First-principles data

cubic Hg3In2 in No. 220; a learned potential, on a structure that the potential relaxed and DFT didn't; equilibrium volume V0 from ML force field relaxation only (no DFT relaxation): 26.27 Å^3/atom; E_f (MLIP energy and geometry, not DFT-relaxed): 0.065 eV per atom; MLIP energy above competing phases (MLIP-relaxed structure, no DFT relaxation): 100 meV per atom